HfTi4Zn in P4/mmm was studied in r2SCAN, where its bulk elastic modulus equals 114 GPa.

PdAu4 in R-3m was studied in r2SCAN, where its magnetization M equals 0.0 Bohr magnetons per atom.

Within r2SCAN, Li3Cr2NpS6 in C2/m is found to have an unsigned on-site spin magnetic moment (Cr, w/ SOC) of 2.78 μB and an unsigned on-site spin magnetic moment (Np, w/ SOC) of 3.30 μB.

Within r²SCAN+rVV10, Fddd TiSi$_2$(111) grown on Cmcm SrSn(010) is found to have a work of interfacial separation of 1.26 J m-2, a shortest distance across the interface of 2.83 angstrom and a work function of the film minus that of the substrate of 2.48 eV.

HgCdO2 in C2/m was studied in r²SCAN+rVV10, where its density ρ equals 9.53 g/cm3, its formation energy ΔE$_{cp}$ relative to the most competing phases equals -13 meV per atom and its energy of cohesion equals 2.84 eV atom⁻¹.

BaIr$_2$Al$_5$ in Immm, #71 was studied in r2SCAN, where its ε$_2$ at 3 eV excluding the intraband (Drude) term equals 7.6 and its ε$_2$ at 5 eV excluding the intraband (Drude) term equals 7.0.

Within r²SCAN+rVV10, C$_{22}$H$_{12}$Cl$_2$ in P2$_1$/c, #14 is found to have a CBM effective mass of 2.40 m_0.

CrTa$_2$O$_7$ in I$\bar{4}$m2, #119 (double counting: following, bands: r2scan, kelvin: 600) was studied in r²SCAN+DMFT at 600 K, paramagnetic, where its charge gap of the paramagnetic DMFT solution equals 0.0 eV, its long-lived local magnetic moment (DMFT) equals 2.00 μB and its equal-time local moment from DMFT equals 2.36 μB.

Within r2SCAN, Cs$_2$Cu$_2$P$_6$O$_{18}$·8H$_2$O in P$\bar{1}$, #2 is found to have a B/G ratio of 1.78, a speed of sound (longitudinal) of 3.86 km s⁻¹, a transverse elastic wave velocity v$_t$ of 2.19 km s⁻¹, an average acoustic velocity of 2.44 km s⁻¹, a Θ$_D$ of 322 K and a minimum lattice thermal conductivity of 0.90 W/(m·K).

Cd$_3$SeS$_2$ in Cc, #9 was studied in r2SCAN, where its lattice thermal conductivity along the a axis at room temperature from the Boltzmann transport equation with r2SCAN equals 7.56 W/(m·K), its κ$_{lat}$,b (300 K, BTE, r2SCAN) equals 6.61 W/(m·K), its lattice thermal conductivity along [001] at room temperature obtained by solving the BTE with r2SCAN force constants equals 7.42 W/(m·K), its phonon MFP at 50% of cumulative κ$_L$ at room temperature from the Boltzmann transport equation with r2SCAN equals 204.3 nm, its κ$_L$ (avg., isotopically pure, 300 K, r2SCAN-BTE) equals 7.27 W/(m·K) and its four-phonon scattering fraction for heat-carrying modes at room temperature from the Boltzmann transport equation with r2SCAN equals 29.8 %.

Within HSE06, AuCrF$_6$ in R$\bar{3}$, #148 is found to have a max. abs. magnetic moment per Cr atom (within atomic spheres) of 2.33 μB, a max. abs. magnetic moment per Au atom (within atomic spheres) of 1.06 μB and a max. abs. magnetic moment per F atom (within atomic spheres) of 0.11 μB.

Cs$_2$Rh$_2$CuZnAs$_2$S$_2$ in P$\bar{4}$m2, #115 was studied in r2SCAN, where its V/N equals 23 Å^3/atom.

Zr$_5$Sn$_3$Se in P6$_3$/mcm, #193 was studied in r2SCAN, where its root mean square atomic displacement (Zr, ∥ c, 298 K) equals 0.076 angstrom, its rms displacement of Zr perpendicular to c at 298 K equals 0.069 angstrom, its root mean square atomic displacement (Sn, ∥ c, 298 K) equals 0.082 angstrom, its rms displacement of Sn perpendicular to c at 298 K equals 0.067 angstrom, its root mean square atomic displacement (Se, ∥ c, 298 K) equals 0.061 angstrom and its rms displacement of Se perpendicular to c at 298 K equals 0.081 angstrom.

Within r²SCAN and r²SCAN+rVV10, Y$_4$AgBiS$_8$ in R3m, #160 (remark: signs depend on the cell's orientation) is found to have an EO coefficient r33 of 3.74 pm/V, an EO coefficient r13 of 1.00 pm/V, an EO coefficient r51 of 0.66 pm/V and an EO coefficient r22 of 0.24 pm/V.

SrMnGe$_3$ in P6$_3$/mmc, #194 was studied in r2SCAN, where its magnitude of e²qQ/h at the Mn site equals 10.7 MHz, its highest ν$_{NQR}$(Mn) equals 3.22 MHz, its V$_{zz}$(Ge) equals 1.83 ×10²¹ V/m², its Ge quadrupolar asymmetry parameter η$_Q$ equals 0.93, its magnitude of e²qQ/h at the Ge site equals 8.67 MHz and its highest ν$_{NQR}$(Ge) equals 1.34 MHz.

Within r²SCAN + SOC, electrons in the conduction band of barium gallate in P6$_3$22, #182 is found to have a maximum PF/τ at room temperature of 2.6 ×10¹⁰ W/(m K² s), a maximum PF/τ at 600 K of 7.0 ×10¹⁰ W/(m K² s) and a maximum PF/τ at 900 K of 13 ×10¹⁰ W/(m K² s).

Within r2SCAN, RhPtCu$_2$ in R$\bar{3}$m, #166 is found to have an unsigned on-site spin magnetic moment (Rh, w/ SOC) of 0.40 μB and a net spin moment with SOC of 0.52 μB per formula unit.

Ca4P2O in I4/mmm was studied in r2SCAN, where its dimensionless Fröhlich coupling strength for electrons equals 1.31, its electron polaron stabilization energy equals 51 meV, its effective mass of the electron polaron equals 0.42 m_0, its Frohlich coupling strength for holes equals 2.01, its stabilisation energy of the hole polaron equals 78 meV and its hole polaron effective mass equals 1.3 m_0.

Co$_5$Al$_8$ in I$\bar{4}$3m, #217 was studied in r2SCAN, where its V/N equals 13 Å^3/atom.

Within r2SCAN, BaNd$_2$Ti$_3$O$_{10}$ in Cmcm, #63 is found to have a G of 70.4 GPa, an elastic modulus (E) of 182 GPa, a Poisson's ratio of 0.29, a density ρ of 5.78 g/cm3, a bulk modulus of elasticity of 138 GPa and a universal elastic anisotropy index of 0.73.

AgMnVCl$_6$ in P$\bar{3}$1c, #163 was studied in r²SCAN+U, where its electron effective mass for density of states calculations equals 3.2 m_0, its conduction band effective density of states N$_c$ at room temperature equals 1.4e+20 cm^-3, its separation between the lowest conduction band and the next one of the same spin equals 0.00 eV, its energy offset to the CBM of the other spin channel equals 1.32 eV, its effective mass (holes) equals 1.5 m_0 and its hole density-of-states effective mass equals 1.5 m_0.

CaSc$_2$Se$_4$ in Cmcm, #63 was studied in HSE06, where its calculated band gap E$_g$ equals 1.3 eV.

Y$_3$CuGeS$_7$ in P6$_3$, #173 was studied in r2SCAN, where its E$_f$ equals -1.7 eV atom⁻¹.

Within r2SCAN, Hf$_2$TiNi$_4$Ge$_4$ in Immm, #71 is found to have a DOS(E$_F$) of 0.28 per eV per atom.